Calculated properties

- Zr<sub>2</sub>N<sub>2</sub>ICl (Pmmn): r2SCAN+rVV10 smallest vertical gap to the next band up among states near the conduction band edge 0.00 eV, smallest energy separation to the next band among states near the valence band maximum 0.04 eV, average in-plane m<sub>h</sub>* 0.34 m0
- Th<sub>2</sub>ZrN<sub>3</sub>Br<sub>3</sub> (Pmmn): r2SCAN+rVV10 smallest vertical gap to the next band up among states near the conduction band edge 1.45 eV, smallest energy separation to the next band among states near the valence band maximum 0.00 eV, absolute CBM offset between spin channels 0.00 eV, absolute VBM offset between spin channels 0.00 eV, mean conduction-band effective mass parallel to the layers 0.30 m0